DFT results

| Formula | Method | Remark | Result |
|---|---|---|---|
| Im-3m Nb(110) on R-3m Bi(0001) | r2SCAN+rVV10 | - | work of separation 1.42 J/m²; shortest distance across 2.81 Å; contact potential 0.61 eV |
| Mg(10-10) (P63/mmc) on TiO2(101) (I41/amd) | r2SCAN+rVV10 | this method failed a lab check: work of separation | work of separation 1.42 J/m² |
| Ni(100) (Fm-3m) on TiSi(210) (Pnma), lattice match 2 | r2SCAN+rVV10 | - | work of separation 4.50 J/m²; shortest distance across 2.18 Å; contact potential 0.568 eV |
| Fe3Si(100) (Fm-3m) on W2B(001) (I4/mcm) | r2SCAN+rVV10 | - | work of separation 5.79 J/m²; shortest distance across 2.42 Å; contact potential -0.828 eV |
| HgF2(110) (Fm-3m) on SiC(110) (F-43m) | r2SCAN+rVV10 | - | work of separation 3.82 J/m²; shortest distance across 1.62 Å |
| AlF3(10-14) (R-3c) on Li2ZrF6(10-10) (P-31m), lattice match 2 | r2SCAN+rVV10 | - | work of separation 0.994 J/m²; shortest distance across 1.76 Å; interface dipole 3.33 eV |
| Re(0001) (P63/mmc) on Pt(111) (Fm-3m) | r2SCAN+rVV10 | - | work of separation 6.05 J/m²; shortest distance across 2.71 Å; contact potential -0.824 eV |
| Li(110) on Ti-ended Ti2AlN(0001) (211 MAX structure) | r2SCAN+rVV10 | - | work of separation 2.21 J/m²; work of adhesion (at most twice the metal's surface energy) 1.10 J/m²; contact angle 0 degrees; spacing 2.57 Å |